First-principles data

[r2SCAN meta-GGA] TlSrF5 (thallium strontium fluoride) in C2/c, at 300 K: phonon thermal conductivity in the a direction inside one 100 nm grain = 1.6 W/m·K, single-grain lattice thermal conductivity κ_l (b axis, 100 nm grain) = 1.1 W/m·K, lattice thermal conductivity along the c axis within a single 100 nm grain = 1.4 W/m·K
[r2SCAN meta-GGA] NiCr2Se4 (nickel chromium selenide) in C2/m, at 600 K: phonon thermal conductivity in the a direction inside one 100 nm grain = 1.4 W/m·K, single-grain lattice thermal conductivity κ_l (b axis, 100 nm grain) = 2.4 W/m·K, lattice thermal conductivity along the c axis within a single 100 nm grain = 1.9 W/m·K
[r2SCAN+rVV10] YInSe3 (yttrium indium selenide) in P3m1, at 600 K: phonon thermal conductivity in the a direction inside one 100 nm grain = 2.8 W/m·K, single-grain lattice thermal conductivity κ_l (b axis, 100 nm grain) = 2.8 W/m·K, lattice thermal conductivity along the c axis within a single 100 nm grain = 0.45 W/m·K
[r2SCAN+rVV10] MgCdSeS in R3m, at 300 K: phonon thermal conductivity in the a direction inside one 100 nm grain = 6.5 W/m·K, single-grain lattice thermal conductivity κ_l (b axis, 100 nm grain) = 6.5 W/m·K, lattice thermal conductivity along the c axis within a single 100 nm grain = 3.0 W/m·K
[r2SCAN meta-GGA] La2O2S in P63/mmc, at 600 K: phonon thermal conductivity in the a direction inside one 100 nm grain = 3.9 W/m·K, single-grain lattice thermal conductivity κ_l (b axis, 100 nm grain) = 3.9 W/m·K, lattice thermal conductivity along the c axis within a single 100 nm grain = 2.3 W/m·K
[r2SCAN meta-GGA] NdAlGe2O7 in P21/c, at 600 K: phonon thermal conductivity in the a direction inside one 100 nm grain = 2.4 W/m·K, single-grain lattice thermal conductivity κ_l (b axis, 100 nm grain) = 3.1 W/m·K, lattice thermal conductivity along the c axis within a single 100 nm grain = 2.3 W/m·K
[r2SCAN meta-GGA] MgScRhO4 (magnesium scandium rhodium oxide) in Imma, at 300 K: phonon thermal conductivity in the a direction inside one 100 nm grain = 15 W/m·K, single-grain lattice thermal conductivity κ_l (b axis, 100 nm grain) = 18 W/m·K, lattice thermal conductivity along the c axis within a single 100 nm grain = 12 W/m·K
[r2SCAN meta-GGA] Ba3Sc2O5S in P4/mmm, at 300 K: phonon thermal conductivity in the a direction inside one 100 nm grain = 3.5 W/m·K, single-grain lattice thermal conductivity κ_l (b axis, 100 nm grain) = 3.5 W/m·K, lattice thermal conductivity along the c axis within a single 100 nm grain = 1.2 W/m·K
[r2SCAN+U] CrNb2O6 (chromium niobium oxide) in C2/c, at 300 K: phonon thermal conductivity in the a direction inside one 100 nm grain = 2.7 W/m·K, single-grain lattice thermal conductivity κ_l (b axis, 100 nm grain) = 3.5 W/m·K, lattice thermal conductivity along the c axis within a single 100 nm grain = 5.7 W/m·K
[r2SCAN meta-GGA] RbCr3S3 in P63/m, at 600 K: phonon thermal conductivity in the a direction inside one 100 nm grain = 0.32 W/m·K, single-grain lattice thermal conductivity κ_l (b axis, 100 nm grain) = 0.32 W/m·K, lattice thermal conductivity along the c axis within a single 100 nm grain = 3.4 W/m·K
[r2SCAN+rVV10] Sr5SnSe6 (strontium tin selenide) in C2/m, at 300 K: phonon thermal conductivity in the a direction inside one 100 nm grain = 2.6 W/m·K, single-grain lattice thermal conductivity κ_l (b axis, 100 nm grain) = 2.3 W/m·K, lattice thermal conductivity along the c axis within a single 100 nm grain = 2.6 W/m·K
[r2SCAN meta-GGA] Mg2GaSbO6 in R3, at 300 K: phonon thermal conductivity in the a direction inside one 100 nm grain = 6.7 W/m·K, single-grain lattice thermal conductivity κ_l (b axis, 100 nm grain) = 6.7 W/m·K, lattice thermal conductivity along the c axis within a single 100 nm grain = 7.0 W/m·K